[optPBE-vdW] LaCdSi2 (P-3m1, no. 164): unit cell volume = 190.2 Å³, number of atoms in the cell = 8
[r2SCAN meta-GGA] AlAs: unit cell volume = 182.9 Å³, number of formula units Z = 4
[PET-MAD-S 1.6 (machine-learned potential)] ZrTiGe2Sb2 (P4mm, no. 99): unit cell volume = 120.2 Å³, number of formula units Z = 1
[PET-OMAD-S (machine-learned potential)] Ge3As4 (P-43m, no. 215): unit cell volume (7 atoms) = 158.7 Å³
[r2SCAN meta-GGA] FeAlGe2 (Pmma, no. 51): unit cell volume (Z = 4) = 296.3 Å³
[DFT (PBE)] GaN: unit cell volume = 47.03 Å³, number of atoms in the cell = 4, volume per atom = 11.76 Å³
[N12] V5Re6Si (Cmmm, no. 65): unit cell volume = 322.7 Å³, number of atoms in the cell = 24
[HSE06 hybrid DFT] DyY2In3O9 (P63cm, no. 185): unit cell volume = 417.9 Å³, number of atoms in the cell = 30, volume per atom = 13.93 Å³
[DFT (PBEsol)] TlBPAs (R3m, no. 160): unit cell volume (hexagonal axes) = 236.6 Å³, number of atoms in the cell = 12
[r2SCAN meta-GGA] Sc3AlO (Pm-3m, no. 221): unit cell volume = 84.06 Å³, number of formula units Z = 1
[DFT (PBEsol)] ZrTiZn2Si4 (P4mm): unit cell volume = 117.7 Å³, number of formula units Z = 1, volume per atom = 14.71 Å³
[SG4] β′-TaRu: unit cell volume (Z = 1) = 31.04 Å³, volume per atom = 15.52 Å³
[DFT (PBE)] Zn4GeSiO8 (P3m1, no. 156): unit cell volume = 159.8 Å³, number of atoms in the cell = 14, volume per atom = 11.42 Å³
[PET-MAD-S 1.6 (machine-learned potential)] CaNa2I4 (C2/m, no. 12): unit cell volume = 530.3 Å³, number of atoms in the cell = 14, volume per atom = 37.88 Å³
[SevenNet-l3i5 (machine-learned potential)] Pd4GeSi3 (Pm): unit cell volume = 124.3 Å³, number of formula units Z = 1
[optB86b-vdW] ScIr2Cd (Fm-3m): unit cell volume = 265.1 Å³, number of formula units Z = 4
[DFT (PBEsol)] AlZr3N2 (P63/mmc, no. 194): unit cell volume = 175.1 Å³, number of formula units Z = 2
[r²SCAN+rVV10] ZrMnNi6 (P4/mmm, no. 123): unit cell volume = 95.23 Å³, number of formula units Z = 1
[GAM] SrPbCu4O6 (C2/m): unit cell volume = 350.1 Å³, number of formula units Z = 2
[r²SCAN+rVV10] CsKTl2Cl4 (I4mm): unit cell volume = 469.8 Å³, number of formula units Z = 2
[r2SCAN meta-GGA] Y2Lu2S3O4 (Amm2, no. 38): unit cell volume (Z = 2) = 361.7 Å³
[r2SCAN meta-GGA] La2ZnIn3 (Cm, no. 8): unit cell volume (12 atoms) = 322.7 Å³
[HSE06+D3] A15 Nb3Ir: unit cell volume (8 atoms) = 129.7 Å³
[r2SCAN meta-GGA] Zr4HfTaMo2C8 (C2/m, no. 12): unit cell volume (Z = 2) = 382.0 Å³, volume per atom = 11.94 Å³